formula & symmetry & system & theory & remark & result \\
\hline
RbSm(CO3)2 & C2/c & - & r2SCAN & - & elastic constant (C11) 103 GPa; elastic constant (C12) 94.1 GPa; elastic constant (C13) 28.0 GPa; elastic constant (C22) 121 GPa; elastic constant (C23) 17.6 GPa; elastic constant (C33) 77.9 GPa \\
Er2CdGe2 & P4/mbm & - & r2SCAN & - & permittivity at 633 nm (ε1) 11; permittivity at 633 nm (ε2) 18 \\
ZrIr & P21/m & 193Ir Mössbauer resonance & r2SCAN & - & isomer shift against Ir metal (Ir) 1.59 mm/s \\
Zr4Cu3 & I4/mmm & - & PET-OMAD-S (machine-learned potential) & - & shear modulus (Hill average) 40.76 GPa; Young's modulus (Hill average) 108.9 GPa; elastic constant C11 145.0 GPa; elastic constant C12 86.26 GPa; elastic constant C13 97.71 GPa; elastic constant C33 142.8 GPa \\
Cs2TeO4 & Pnma & - & r2SCAN & - & energy above hull 0.0 meV/atom; cohesive energy 3.67 eV/atom; density 4.54 g/cm³; formation energy with spin-orbit coupling -1.522 eV/atom \\
CaLaIrGe2 & C2/m & - & r2SCAN & - & electrons per atom (filled shells, Ge 4s) 1.5; band centre from the Fermi level (filled shells, Ge 4s) -8.60 eV; electrons per atom (filled shells, Ge 4p) 3.0; band centre from the Fermi level (filled shells, Ge 4p) -2.67 eV \\
Mn3Co4Al & I4/mmm & - & r2SCAN & - & bulk modulus 202 GPa \\
Ca5As4 & Cmce & - & r2SCAN+rVV10 & - & mean Bader basin volume (Ca) 14.6 Å³; mean Bader basin volume (As) 38.0 Å³ \\
La2PdNiSb2 & P-6m2 & (11-20) face, 9.0 Å thin film & PBEsol & - & surface energy 1.14 J/m2 \\
Au2InSbSe4 & P1 & - & r2SCAN+rVV10 & - & nearest neighbours (Au–Se) 2.42 Å; nearest neighbours (In–Se) 2.52 Å; nearest neighbours (Sb–Se) 2.65 Å \\
Nb2W2Se5Te3 & P1 & - & LDA & - & density of states within about 0.4 eV of the Fermi level 0.545 states/eV per atom \\
Nb3Mn3ZnSi2 & P-6 & (10-10) surface & r2SCAN & - & surface energy 2.33 J/m2 \\
cubic LaP(100) deposited on SiO2(001) [I-42d] & - & - & r2SCAN+rVV10 with HSE06 band edges & - & valence offset (film less substrate) 4.31 eV; conduction offset (film less substrate) -3.44 eV \\
ordered Hg0.5Zn0.5O & R-3m & -1.6% equibiaxial strain in (10-10) & optB88-vdW & doubtful: a label or description may not fit the structure that was computed & hole mass (harmonic mean over directions) 1.156 m_e \\
Hf2AgZn & P4mm & - & r2SCAN & - & resistivity times mean free path along worst axis 28.9 ×10⁻¹⁶ Ω m² \\
BiInO3 & Pna21 & - & NEVPT2 & - & energy of Cr³⁺'s ⁴T2 band 1.88 eV; energy of Cr³⁺'s ⁴T1(F) band 2.86 eV \\
Sr2AgZn6Al & C2/m & - & r2SCAN & - & field gradient Vzz (Sr) -2.19 ×10²¹ V/m²; field gradient's asymmetry (Sr) 0.19; quadrupole coupling size (Sr) 16.2 MHz; highest NQR line (Sr) 2.68 MHz; field gradient Vzz (Ag) -8.89 ×10²¹ V/m²; field gradient's asymmetry (Ag) 0.50 \\
SrCuAg & P-6m2 & - & r2SCAN & - & volume 24.4 Å³/atom \\
Cs2CdGeSe4 & C2/c & temperature: 300 & r2SCAN+rVV10 & - & lattice thermal conductivity in its best direction at 300 K by the Boltzmann equation in r2SCAN 0.33 W/(m K); mean lattice thermal conductivity with one isotope of each element at 300 K by the Boltzmann equation in r2SCAN 0.30 W/(m K); share of the heat-carrying phonons' scattering that is by four-phonon collisions at 300 K by the Boltzmann equation in r2SCAN 19.9 %; free path beyond which half of the heat is carried at 300 K by the Boltzmann equation in r2SCAN 13.1 nm; lattice thermal conductivity along a at 300 K by the Boltzmann equation in r2SCAN 0.33 W/(m K); lattice thermal conductivity along b at 300 K by the Boltzmann equation in r2SCAN 0.33 W/(m K) \\
Sr2TiTaO6 & P-1 & - & r2SCAN+U & - & hole mass (at 7° from the normal to the ac plane) 1.9 m_e; hole mass (at 9° from [10−1]) 2.4 m_e; hole mass (at 5° from [101]) 31 m_e \\
Cs2Cu3ZrF12 & R-3m & - & r2SCAN+U & - & magnetisation 0.039 T \\
C6H16ClIN2Zn & C2/c & at 1 GPa & HSEsol & - & computed band gap 5.89 eV \\
MnRhSn & P63/mmc & - & r2SCAN & - & states at the Fermi level 0.38 per eV per atom \\
K2MgHfTe4 & P2/m & - & r2SCAN+rVV10 & - & energy above hull 4 meV/atom; cohesive energy 3.68 eV/atom; density 5.14 g/cm³; formation energy with spin-orbit coupling -1.131 eV/atom \\
orthorhombic Cu8SiS6 & - & - & r2SCAN & - & bulk modulus 80 GPa \\
Zr2CoP & Amm2 & - & r2SCAN & - & log moment slope with log volume 2.52; hydrostatic bulk modulus 147 GPa \\
C8H24FeN2Se10Sn4 & I-4 & - & r2SCAN+rVV10 & - & electrons per atom (filled shells, Sn 5s) 1.3; band centre from the valence band top (filled shells, Sn 5s) -8.95 eV; electrons per atom (filled shells, Sn 5p) 1.6; band centre from the valence band top (filled shells, Sn 5p) -4.08 eV; electrons per atom (filled shells, C 2p) 3.0; band centre from the valence band top (filled shells, C 2p) -7.26 eV \\
Th2Tl & I4/mcm & (001) face & r2SCAN & - & surface energy 1.15 J/m2 \\
YF3 & P63/m & for T = 600 K & r2SCAN & - & lattice thermal conductivity 3.6 W/(m K); isotopically pure lattice thermal conductivity 3.6 W/(m K); lattice thermal conductivity in 100 nm grains 3.0 W/(m K); lattice thermal diffusivity 1.2 mm²/s; isochoric heat capacity 2.97 MJ/(m³ K); heat capacity weighted anharmonic linewidth percent of frequency 4.6 \\
RbBi3O4Br2 & Amm2 & - & r2SCAN shifted to the HSE06 gap & - & refractive index at 589 nm (along a) 2.30; refractive index at 589 nm (along b) 2.31; refractive index at 589 nm (along c) 2.14 \\
K2Be2AmF8 & R-3m & - & r2SCAN & - & sizes of spin moments (with spin-orbit coupling, Am) 6.27 μB; net spin moment (with spin-orbit coupling) 6.87 μB per formula unit \\
Mg6Rh5Au & Cmmm & - & r2SCAN & - & net moment 0.00 μB/atom \\